Simulation summary

zinc blende magnesium sulfide; full matrix elements in PBEsol, on HSE06's bands; mobility of electrons from a full-matrix-element calculation: 230 cm2/V·s; μ_h from full matrix elements: 8 cm2/V·s